First-principles data

r²SCAN+rVV10 run on K(NH3)2NH2 in C222_1 finished: mean phonon frequency (K) = 124 cm-1, mean phonon frequency (N) = 426 cm-1, mean phonon frequency (H) = 1639 cm-1
r²SCAN+rVV10 run on CuGa2AsTe2 in I-4m2 finished: mean phonon frequency (Cu) = 139 cm-1, mean phonon frequency (Ga) = 166 cm-1, mean phonon frequency (As) = 178 cm-1, mean phonon frequency (Te) = 125 cm-1
r²SCAN+rVV10 run on NaBaP in P-62m finished: mean phonon frequency (Na) = 159 cm-1, mean phonon frequency (Ba) = 82 cm-1, mean phonon frequency (P) = 183 cm-1
r²SCAN+U run on NiSO4 in Pmn2_1 finished: mean phonon frequency (Ni) = 197 cm-1, mean phonon frequency (S) = 688 cm-1, mean phonon frequency (O) = 533 cm-1
r²SCAN+rVV10 run on CdZnTeSe in I212121 finished: mean phonon frequency (Cd) = 98 cm-1, mean phonon frequency (Zn) = 140 cm-1, mean phonon frequency (Te) = 116 cm-1, mean phonon frequency (Se) = 148 cm-1
r2SCAN meta-GGA run on BiInO4 in P2/c finished: mean phonon frequency = 330 cm-1, Debye temperature of the mean phonon frequency = 633 K, widest phonon gap = 32 cm-1, zero point energy = 61.4 meV/atom, isochoric specific heat at 298 K = 0.304 J/(g K)
r2SCAN meta-GGA run on AgCrSnSe2S2 in Imm2 finished: mean phonon frequency = 178 cm-1, Debye temperature of the mean phonon frequency = 341 K, widest phonon gap = 8 cm-1, zero point energy = 33.0 meV/atom, isochoric specific heat at 298 K = 0.324 J/(g K)
r2SCAN meta-GGA run on YGe2 in Cmmm finished: mean phonon frequency (Y) = 130 cm-1, mean phonon frequency (Ge) = 138 cm-1
r²SCAN+rVV10 run on Mg3In2S6 in R3 finished: mean phonon frequency (Mg) = 261 cm-1, mean phonon frequency (In) = 124 cm-1, mean phonon frequency (S) = 240 cm-1
r2SCAN meta-GGA run on Rb2NaRhH6 in P-3m1 finished: mean phonon frequency (Rb) = 70 cm-1, mean phonon frequency (Na) = 173 cm-1, mean phonon frequency (Rh) = 149 cm-1, mean phonon frequency (H) = 1023 cm-1
r2SCAN meta-GGA run on Pr2TiO5 in Pnma finished: mean phonon frequency (Pr) = 141 cm-1, mean phonon frequency (Ti) = 350 cm-1, mean phonon frequency (O) = 406 cm-1
r²SCAN+rVV10 run on orthorhombic inverse perovskite Sr3SiO finished: mean phonon frequency (Sr) = 116 cm-1, mean phonon frequency (Si) = 185 cm-1, mean phonon frequency (O) = 309 cm-1
r²SCAN+rVV10 run on Sc2Te3 in C2/m finished: mean phonon frequency = 133 cm-1, Debye temperature of the mean phonon frequency = 256 K, widest phonon gap = 9 cm-1, zero point energy = 24.8 meV/atom, isochoric specific heat at 298 K = 0.253 J/(g K)
r²SCAN+rVV10 run on GeTeSe in P2_1/m finished: mean phonon frequency = 118 cm-1, Debye temperature of the mean phonon frequency = 227 K, widest phonon gap = 0 cm-1, zero point energy = 22.0 meV/atom, isochoric specific heat at 298 K = 0.259 J/(g K)
r²SCAN+U run on MnScInF6 in P312 finished: mean phonon frequency (Mn) = 194 cm-1, mean phonon frequency (Sc) = 300 cm-1, mean phonon frequency (In) = 50 cm-1, mean phonon frequency (F) = 251 cm-1
r2SCAN meta-GGA run on green phase BaHo2CuO5 finished: mean phonon frequency (Ba) = 102 cm-1, mean phonon frequency (Ho) = 146 cm-1, mean phonon frequency (Cu) = 219 cm-1, mean phonon frequency (O) = 384 cm-1